Computed values

rhombohedral Y₃Pd₂Ga₇ (R-3m, #166) by DFT-PBEsol -> unit cell volume (hexagonal axes, Z = 3) 645.6 Å³, volume per atom 17.93 Å³
tetragonal Pb₂RuNbO₆ (I4/m, #87) by DFT-PBE -> unit cell volume (20 atoms) 260.9 Å³
tetragonal Ir₄Pd₅ (I4/mmm, #139) by r2SCAN+rVV10 -> unit cell volume 258.0 Å³, number of formula units Z 2
cubic ZrRhAs (F-43m, #216) by r2SCAN+D3(BJ)-ATM -> unit cell volume (12 atoms) 222.0 Å³
trigonal Nb₅ZrN₆ (P-3m1, #164) by PET-OMat-S (machine-learned potential) -> unit cell volume 134.6 Å³, number of atoms in the cell 12
trigonal Mg₄TaNbO₉ (P3c1, #158) by DFT-r2SCAN -> unit cell volume (30 atoms) 321.9 Å³
rhombohedral CsKF₂ (R-3m, #166) by revPBE -> unit cell volume (hexagonal axes, 12 atoms) 296.3 Å³
D024 HfPd₃ (P6₃/mmc, #194) by OFR2 -> unit cell volume 248.2 Å³, number of atoms in the cell 16